## monoclinic RbAcCoO4 (P2_1/m)
r2SCAN+U results
sizes of spin moments (with spin-orbit coupling, Co): 2.93 μB
sizes of spin moments (with spin-orbit coupling, O): 0.38 μB

## tetragonal HfIrPt2 (P4/mmm)
r2SCAN meta-GGA results
resistivity times mean free path along worst axis: 13.6 ×10⁻¹⁶ Ω m²

## tetragonal YNbO4 (I4_1/a), Mg_Y center
r2SCAN with HSE06 band edges results
unpaired electrons (charge +2): 1
unpaired electrons (charge +1): 0.00
unpaired electrons (charge -1): 0.00

## monoclinic ordered BaGa1.5Al0.5 (Cm)
r2SCAN meta-GGA results
nearest neighbours (Ga–Al): 2.75 Å
nearest neighbours (Ga–Ga): 2.78 Å
nearest neighbours (Ba–Ga): 3.29 Å

## trigonal YPdTeO6 (P-31c)
r2SCAN meta-GGA results
electrons per atom (filled shells, Y 4d): 1.0
band centre from the valence band top (filled shells, Y 4d): -4.59 eV
electrons per atom (filled shells, Pd 4d): 8.2
band centre from the valence band top (filled shells, Pd 4d): -3.63 eV
electrons per atom (filled shells, Te 5s): 0.7
band centre from the valence band top (filled shells, Te 5s): -10.79 eV

## rhombohedral ordered Ta0.5Nb0.5C (R3m)
HSE06 hybrid DFT results
density of states within about 0.2 eV of the Fermi level: 0.049 states/eV per atom

## orthorhombic Si3As2S3 (Cmc2_1)
r2SCAN+rVV10 results
calculated least direct gap: 2.07 eV

## SrSO3 (P21/m), (010) surface, 5.3 Å film
r2SCAN meta-GGA results
surface energy: 0.6 J/m²

## triclinic C15H10N2O (P-1)
r2SCAN+rVV10 results
energy above hull: 273 meV/atom
cohesive energy: 5.38 eV/atom
density: 1.40 g/cm³

## orthorhombic CaY4Bi5 (Immm)
r2SCAN+rVV10 results
mean interband ε2 from 800 to 2500 nm: 14

## trigonal Ba3ZnSb2O9 (P-3m1)
r2SCAN meta-GGA results
vibrational free energy (50 K): 54 meV/atom
vibrational free energy (100 K): 52 meV/atom
vibrational free energy (200 K): 40 meV/atom
vibrational free energy (298 K): 19 meV/atom
vibrational free energy (600 K): -83 meV/atom
vibrational free energy (1000 K): -274 meV/atom

## orthorhombic NaTa3O8 (Ibam), Ta_Na center
r2SCAN with HSE06 band edges results
remark: further charges may be stable
zero phonon line (hole capture at charge +3): 3.50 eV
relaxation energy (hole capture at charge +3): 1.08 eV
mean phonon energy (hole capture at charge +3): 63 meV
lower bound on the Huang Rhys factor (hole capture at charge +3): 17.0
classical barrier to nonradiative capture (hole capture at charge +3): 1.37 eV
emission peak if radiative (hole capture at charge +3): 2.43 eV

## B1 ThAs
PBEsol + SOC results
resistivity rise at 300 K: 0.35 % per K
resistivity at 77 K: 2.7 μΩ cm
resistivity of 8nm wire along best of three axes at 300 K: 24 μΩ cm
current weighted mean free path at 300 K: 8.8 nm
Drude lifetime at 300 K: 12 fs
electronic thermal conductivity by Wiedemann Franz at 300 K: 50 W/(m K)

## monoclinic Hg3S2Te (Cc), P1-ordered
PBE0 results
remark: doubtful: it includes the strain energy of another functional's geometry
energy relative to the Imm2 order: -5.015 meV/atom

## double perovskite Cs2NaSbCl6, O_i^× center, 30-atom simulation cell, with respect to the elemental phases
DFT (PBEsol) results
defect formation energy: 0.6 eV

## Zr2TiNi2Pd2As4 (Pm), electrons
r2SCAN + SOC results
remark: The undoped crystal's own electrons and holes change the coefficient by 10 μV/K or more up to 10²¹ per cm³ at 300 K, up to 10²¹ at 600 K and up to 10²¹ at 900 K, and the second set's often at heavier doping and lower temperature too. Those values hang on the overlap, and on giving electrons and holes the same relaxation time. r2SCAN can close a real gap. HSE06 gives these bands no gap
highest power factor over relaxation time (300 K): 8.0 ×10¹⁰ W/(m K² s)
highest power factor over relaxation time (600 K): 9.0 ×10¹⁰ W/(m K² s)
highest power factor over relaxation time (900 K): 4.9 ×10¹⁰ W/(m K² s)

## orthorhombic Ta2BC (Cmcm)
r2SCAN meta-GGA results
states at Fermi level with spin-orbit coupling: 0.33 per eV per atom
cohesive energy with spin-orbit coupling: 7.95 eV/atom

## monoclinic Na9LuSi4S12 (C2)
r2SCAN meta-GGA results
mean electron mass: 2.50 electron masses

## orthorhombic Nd2Pt3Sn5 (Cmc2_1)
r2SCAN meta-GGA results
bulk modulus: 102 GPa

## tetragonal Fe2Pt3Cu (P4/mmm)
r2SCAN meta-GGA results
log moment slope with log volume: 0.41
hydrostatic bulk modulus: 214 GPa

## α-LiUO2(AsO4)
r2SCAN meta-GGA results
shear modulus: 22.9 GPa
Young's modulus: 59.3 GPa
Poisson ratio: 0.29
density: 5.48 g/cm³
hydrostatic bulk modulus: 40.8 GPa
universal anisotropy index: 1.7

## orthorhombic CaYGa6 (Pmm2)
r2SCAN meta-GGA results
plasma frequency: 4.92 eV
rms Fermi velocity: 7.31 ×10⁵ m/s
resistivity times mean free path: 15.9 ×10⁻¹⁶ Ω m²
lowest plasma frequency: 3.21 eV
highest plasma frequency: 5.83 eV
resistivity times mean free path along best axis: 11.9 ×10⁻¹⁶ Ω m²

## Li2AgBi (F-43m)
r2SCAN meta-GGA results
absorption of a small sphere in water (400 to 700 nm): 9.5 μm²/μm³
absorption of a small sphere in water (700 to 1350 nm): 4.7 μm²/μm³

## tetragonal HfTiFe2Rh2Al2 (P-4m2)
r2SCAN meta-GGA results
field gradient Vzz (Hf): 0.141 ×10²¹ V/m²
field gradient's asymmetry (Hf): 0.00
quadrupole coupling size (Hf): 11.5 MHz
highest NQR line (Hf): 2.46 MHz
field gradient Vzz (Ti): 0.007 ×10²¹ V/m²
field gradient's asymmetry (Ti): 0.00

## CdI2-type HfTe2
HSE06+D3(BJ) results
density of states within about 0.4 eV of the Fermi level: 0.189 states/eV per atom

## tetragonal Al2BiSb (I-42d), Sb_Al center, defect formation energy minimized over growth conditions
r2SCAN+rVV10 with HSE06 band edges results
formation energy with Fermi level in mid gap: 2.01 eV

## triclinic FeCr2TiO6 (P1)
r2SCAN+U results
elastic constant (C44): 90.1 GPa
elastic constant (C55): 96.3 GPa
elastic constant (C66): 79.3 GPa
elastic constant (C14): -8.5 GPa
elastic constant (C15): 10.4 GPa
elastic constant (C16): -3.9 GPa

## AuBe5-type HfNi5
r2SCAN meta-GGA results
bulk modulus: 205 GPa

## tetragonal Ca2MnPd9 (P4/mmm), V_Pd^× center (site 1 of 4), 24-atom simulation cell, with respect to the elemental phases
PET-OMat-S (machine-learned potential) results
defect formation energy: 1.2 eV

## tetragonal BaRuAuP (P4/nmm)
r2SCAN meta-GGA results
states at the Fermi level: 0.36 per eV per atom

## monoclinic Cs2Na3AgF6 (C2)
SevenNet-l3i5 (machine-learned potential) results
lowest optical phonon at the zone centre (negative if imaginary): 45.84 cm⁻¹

## tetragonal AsTeO4Br (P4/n)
r2SCAN+rVV10 results
volume: 19 Å³ per atom